r²SCAN gives Mg5NiAg6 (Immm) a reflectivity for light of wavelength 450 nm of 73 %, a reflectivity for light of wavelength 550 nm of 68 %, a reflectivity for light of wavelength 633 nm of 78 % and a reflectivity for light of wavelength 650 nm of 79 %.
r²SCAN predicts that Pd8GeBi2 (C2/m) has a reflectivity for light of wavelength 450 nm of 51 %, a reflectivity for light of wavelength 550 nm of 57 %, a reflectivity for light of wavelength 633 nm of 60 % and a reflectivity for light of wavelength 650 nm of 60 %.
r²SCAN predicts that Sc4C5 (Pbam) has a reflectivity for light of wavelength 450 nm of 33 %, a reflectivity for light of wavelength 550 nm of 31 %, a reflectivity for light of wavelength 633 nm of 34 % and a reflectivity for light of wavelength 650 nm of 35 %.
r²SCAN predicts that Hf3C2 (Fddd) has a reflectivity for light of wavelength 450 nm of 41 %, a reflectivity for light of wavelength 550 nm of 45 %, a reflectivity for light of wavelength 633 nm of 47 % and a reflectivity for light of wavelength 650 nm of 47 %.